Computed values

Q: What does HSE06 hybrid DFT give for Nb2CN [Amm2]?
A: The calculated band-gap energy is 0.00 eV.

Task: estimate the r2SCAN meta-GGA result for Y₆Ru₂Bi [Immm, No. 71].
Answer: calculated band-gap energy 0.00 eV

Task: estimate the r²SCAN+rVV10 result for PtIn₂GeS₅ [C2/m, No. 12].
Answer: calculated band-gap energy 0.73 eV

Task: estimate the HSE06 hybrid DFT result for BaAu₂F₁₂ [P1, No. 1].
Answer: calculated band-gap energy 4.09 eV